Calculated properties

r²SCAN predicts that Mg3CuAl3Si2 in P-62m has an interband ε2 at 3 eV of 27 and an interband ε2 at 5 eV of 5.4.
r²SCAN predicts that Nb6NiC4 in Cmcm has an interband ε2 at 3 eV of 17 and an interband ε2 at 5 eV of 12.